First-principles data

With DFT (r2SCAN), we obtain for monoclinic Mg$_2$Ag$_5$In$_3$ (C2/m) a CIE L* of 90, an a* coordinate in CIELAB color space of -1, a CIELAB b* of -1 and a C* (CIELAB color) of 2.

Calculations on orthorhombic LaTc$_4$Ge$_2$ (Cmmm) with DFT (r2SCAN) yield a CIE L* of 78, an a* coordinate in CIELAB color space of 0.00, a CIELAB b* of -4 and a C* (CIELAB color) of 4.

With DFT (r2SCAN), we obtain for tetragonal BaIn$_2$Ga$_2$ (I4/mmm) a CIE L* of 80, an a* coordinate in CIELAB color space of 1, a CIELAB b* of -2 and a C* (CIELAB color) of 2.

With DFT (r2SCAN), we obtain for orthorhombic BaCaRh$_2$In$_4$ (Amm2) a CIE L* of 75, an a* coordinate in CIELAB color space of 2, a CIELAB b* of 3 and a C* (CIELAB color) of 3.

With DFT (r2SCAN), we obtain for monoclinic HfZr$_3$Cu$_4$ (Cm) a CIE L* of 79, an a* coordinate in CIELAB color space of 1, a CIELAB b* of 13 and a C* (CIELAB color) of 13.

With DFT (r2SCAN), we obtain for cubic NiRh$_2$Te$_4$ (Fd$\bar{3}$m) a CIE L* of 77, an a* coordinate in CIELAB color space of 3, a CIELAB b* of -1 and a C* (CIELAB color) of 3.

With r2SCAN+rVV10, we obtain for monoclinic Ba$_2$YMg$_2$Bi$_4$ (C2/m) a CIE L* of 71, an a* coordinate in CIELAB color space of 1, a CIELAB b* of -4 and a C* (CIELAB color) of 4.

Calculations on tetragonal Y$_3$Zn$_2$ (P4/mmm) with DFT (r2SCAN) yield a CIE L* of 75, an a* coordinate in CIELAB color space of 0.00, a CIELAB b* of -1 and a C* (CIELAB color) of 1.

With DFT (r2SCAN), we obtain for orthorhombic YRh$_5$P$_2$ (Immm) a CIE L* of 79, an a* coordinate in CIELAB color space of 4, a CIELAB b* of -1 and a C* (CIELAB color) of 4.

With DFT (r2SCAN), we obtain for orthorhombic Cu$_2$AgAu$_4$ (Pbam) a CIE L* of 83, an a* coordinate in CIELAB color space of 2, a CIELAB b* of 11 and a C* (CIELAB color) of 11.

With DFT (r2SCAN), we obtain for BaRhSn4 (Cmcm) a CIE L* of 82, an a* coordinate in CIELAB color space of 0.00, a CIELAB b* of 3 and a C* (CIELAB color) of 3.

Calculations on tetragonal Ni$_6$GeSi (P4/mmm) with DFT (r2SCAN) yield a CIE L* of 82, an a* coordinate in CIELAB color space of 0.00, a CIELAB b* of 7 and a C* (CIELAB color) of 7.